First-principles data

aluminum lead bromide (Al$_{2}$PbBr$_{6}$) (R3), cell parameters taken from Ga$_{2}$PbBr$_{6}$ by PET-OMat-S+D3(BJ) (machine-learned potential) -> softest optical mode frequency at q = 0 (negative if unstable) 25.90 1/cm
N1 O1 S2 (P$\bar{1}$), at 6 GPa by rVV10 -> softest optical mode frequency at q = 0 (negative if unstable) 46.69 1/cm